First-principles data

According to r2SCAN, CoMoP2 (P63/mmc) has an electrical resistivity due to phonon scattering at 300 K in the direction of highest conductivity, calculated with r²SCAN of 22.42 uOhm cm.
Experiment gives CdS (P63mc) a density of 4.83 g/cm³ (wurtzite) and a = 4.14, c = 6.75 Å (wurtzite). According to PBEsol, greenockite (cadmium sulphide) has a density of 4.832 g/cm³, a mean nearest-neighbour distance of 2.525 Å, a unit-cell parameter a of 4.130 Å, a cell parameter along the c axis of 6.722 Å and a mean bond length between the Cd site and its 4 nearest neighbours of 2.526 Å.